Computed values

According to hybrid DFT (HSE06), orthorhombic PtGeSi (Imm2) has a unit-cell volume of 97.45 Å³ and a number of atoms in the cell of 6.
At the DFT (r2SCAN) level, Pb2TiZrO6 (P4/mmm) shows a cell volume of 133.7 Å³ and a number of atoms in the cell of 10.
According to DFT (r2SCAN), M'-type YTaO4 has a cell volume (Z = 2) of 147.2 Å³.
At the MACE-MPA-0 (machine-learned potential) level, Ti5O2 (C2/c) shows a unit cell volume of 363.9 Å³ and a number of atoms in the cell of 28.
According to DFT (r2SCAN), cubic Mn2RuAs (F-43m) has a volume of the unit cell (Z = 4) of 221.1 Å³ and a volume per atom of 13.82 Å³.
According to SevenNet-0 (machine-learned potential), tetragonal NbMo2 (I4/mmm) has a unit cell volume (Z = 2) of 100.4 Å³.
According to DFT (r2SCAN), orthorhombic Sc4VMo7B8C4 (Amm2) has a unit-cell volume of 524.6 Å³, a number of formula units Z of 2 and a volume per atom of 10.93 Å³.
At the DFT-PBE level, orthorhombic ordered NiGe0.5Si0.5 (Pmn21) shows a unit cell volume (8 atoms) of 103.8 Å³ and a volume per atom of 12.98 Å³.
At the hybrid DFT (HSE06) level, cubic WAl (Fd-3m) shows a unit cell volume of 239.5 Å³ and a number of atoms in the cell of 16.
At the r2SCAN+rVV10 level, Pb3Mg2Se2Te3 (Imm2) shows a volume of the conventional unit cell of 580.4 Å³ and a number of formula units Z of 2.
At the DFT (r2SCAN) level, tetragonal BaIr8Ga6Bi2 (P4/mmm) shows a conventional cell volume (17 atoms) of 299.5 Å³.
According to DFT-PBE, trigonal Ta2V2CN3 (P3m1) has a cell volume (Z = 1) of 78.77 Å³ and a volume per atom of 9.846 Å³.